Calculations on AgMgAc2SbAs2 (R3m) with r²SCAN+rVV10 yield a D_calc of 7.04 g/cc, a formation energy with respect to competing phases of 24 meV per atom and an energy of cohesion of 4.22 eV/atom.
With PBEsol, we obtain for Ni3PtCo2Mn2 (C2/m) (remark: not the ground state) a D_calc of 10.87 g/cc, a mean nearest-neighbour (NN) spacing of 2.519 Å, a cell length a of 8.768 Å, a length of lattice vector b of 5.041 Å, a cell parameter along the c axis of 5.038 Å and a conventional-cell β of 124.7 degrees.
With r²SCAN+rVV10, we obtain for VMn2S3 (P6_3/mcm) a D_calc of 4.32 g/cc, a formation energy with respect to competing phases of 11 meV per atom and an energy of cohesion of 4.68 eV/atom.
Calculations on InGeSe3 (P-31m) with r²SCAN+rVV10 yield a D_calc of 5.50 g/cc, a formation energy with respect to competing phases of -41 meV per atom and an energy of cohesion of 3.48 eV/atom.
With r2SCAN, we obtain for CuPt4K (P-6m2) a D_calc of 13.57 g/cc, an energy of cohesion of 4.73 eV/atom and an electronic DOS g(E_F) of 0.596 per eV per atom.
With r2SCAN, we obtain for Sn3PbTeSe3 (Amm2) a D_calc of 6.493 g/cc, a cell length a of 4.322 Å, a length of lattice vector b of 12.31 Å, a cell parameter along the c axis of 8.916 Å, a mean bond length at the Te site for 6-fold coordination of 3.174 Å and a mean bond length at the Se site for 6-fold coordination of 3.081 Å.
Calculations on La2Si3O9 (P6_3/m) with r2SCAN yield a D_calc of 4.15 g/cc, a formation energy with respect to competing phases of 43 meV per atom and an energy of cohesion of 6.73 eV/atom.
With r2SCAN, we obtain for ScCu5O4 (Pmma) a D_calc of 5.33 g/cc, a formation energy with respect to competing phases of 76 meV per atom and an energy of cohesion of 4.76 eV/atom.
Calculations on double perovskite strontium yttrium tantalate with r2SCAN yield a D_calc of 6.38 g/cc, a formation energy with respect to competing phases of -45 meV per atom and an energy of cohesion of 6.74 eV/atom.
With r2SCAN, we obtain for a-Ni54Ta40P6 (remark: a learned potential made the glass) a material density of 12.943 g/cc, an average coordination number of 12.073, an avg. bond length of 2.673 Å and a formation energy E_f of -0.221 eV/atom.
Calculations on a-SiO2–MgO–La2O3 (61.5 mol% SiO2, 26.8 mol% MgO, 11.7 mol% La2O3) with r²SCAN+rVV10 (remark: a learned potential made the glass) yield a material density of 3.587 g/cc, an E-modulus of 81.058 GPa, an average coordination number of the cations of 4.833, an avg. bond length of 1.993 Å and a formation energy E_f of -3.174 eV/atom.
Calculations on Bi3Al2Ga (Pmn2_1) with r2SCAN yield a D_calc of 6.441 g/cc, a mean nearest-neighbour (NN) spacing of 2.753 Å, a cell length a of 4.512 Å, a length of lattice vector b of 13.54 Å, a cell parameter along the c axis of 6.334 Å and a ⟨d_NN⟩ (Bi site, 4-fold coordination) of 2.757 Å.